{"formula": "corundum Al2O3", "case": "sodium interstitial migration, +1 charge state", "xc": "HSE06", "remark": "this method missed its lab check", "migration barrier (within the (0 0 1) plane) [eV]": 2.59}
{"formula": "diamond-cubic Ge", "case": "tungsten interstitial migration, neutral", "xc": "RPA+ on HSE06's orbitals", "remark": "At the highest saddle the closed shell isn't the lowest electronic state; If the spin changes on the way, to 2 unpaired electrons, the barrier in r2SCAN in the smaller cell could be as low as 0.76 eV; If the spin changes on the way, to 4 unpaired electrons, the barrier in r2SCAN in the smaller cell could be as low as 0.84 eV; The program warned of gap_may_close", "migration barrier (in all three dimensions) [eV]": 1.27}
{"formula": "rock-salt CTa", "sg": "Fm-3m", "case": "vacancy-mediated cobalt diffusion on the tantalum sublattice", "xc": "r2SCAN", "remark": "The search reached its limit of time before it had tried every likely hop, so a lower path is likelier than usual; The lowest form has the vacancy as far from the guest as the definition allows, so they may repel, and be kept together only by the definition", "migration barrier (in all three dimensions) [eV]": 4.17, "top of the highest hop in which the guest moves [eV]": 1.28}
{"formula": "InP", "sg": "F-43m", "case": "He migration by the interstitial mechanism, zinc-blende, charge 0", "xc": "HSE06", "migration barrier (in all three dimensions) [eV]": 0.52}
{"formula": "GaAs", "case": "Hf migration by the interstitial mechanism, zinc-blende, charge +2, unpaired electrons: 2", "xc": "r2SCAN", "remark": "The search reached its limit of time before it had tried every likely hop, so a lower path is likelier than usual; If the spin changes on the way, to 0 unpaired electrons, the barrier in r2SCAN could be as low as 0.98 eV; If the spin changes on the way, to 0 unpaired electrons, the barrier in HSE06 could be as low as 1.01 eV", "migration barrier (in all three dimensions) [eV]": 1.65}
{"formula": "wurtzite GaN", "sg": "P63mc", "case": "molybdenum interstitial migration, +2 charge state, unpaired electrons: 2", "xc": "HSE06", "migration barrier (within the (0 0 1) plane) [eV]": 1.48}
{"formula": "anatase O2Ti", "case": "zinc interstitial migration, +2 charge state", "xc": "RPA+ on HSE06's orbitals", "remark": "this method missed its lab check", "migration barrier (in all three dimensions) [eV]": 0.70}
{"formula": "rock-salt MgO", "case": "vacancy-mediated scandium diffusion on the magnesium sublattice, -1 charge state", "xc": "HSE06", "remark": "this method missed its lab check", "migration barrier (in all three dimensions) [eV]": 2.93}
{"formula": "HfZrO4", "sg": "Pc", "case": "Ar migration by the interstitial mechanism, ordered ferroelectric, charge 0", "xc": "HSE06", "remark": "r2SCAN's barrier changed by -0.35 eV from the smaller supercell to the larger, so it may not be converged in the cell's size", "migration barrier (along [0 0 1]) [eV]": 1.45}
{"formula": "rutile O2Sn", "sg": "P42/mnm", "case": "helium interstitial migration, neutral", "xc": "HSE06", "migration barrier (along [0 0 1]) [eV]": 0.10}
{"formula": "diamond-cubic C", "sg": "Fd-3m", "case": "molybdenum interstitial migration, neutral", "xc": "r2SCAN", "remark": "At the highest saddle the closed shell isn't the lowest electronic state", "migration barrier (in all three dimensions) [eV]": 4.21}
{"formula": "diamond-cubic Si", "case": "hafnium interstitial migration, +1 charge state, unpaired electrons: 3", "xc": "r2SCAN", "remark": "If the spin changes on the way, to 1 unpaired electrons, the barrier in r2SCAN could be as low as 2.18 eV; If the spin changes on the way, to 1 unpaired electrons, the barrier in HSE06 could be as low as 2.21 eV", "migration barrier (in all three dimensions) [eV]": 2.47}